Simulation summary

Sc2RuZn intermetallic in Fm-3m, #225 by anisotropic Eliashberg theory in r²SCAN => Tc within anisotropic Migdal-Eliashberg theory at the r2SCAN level 0.0 K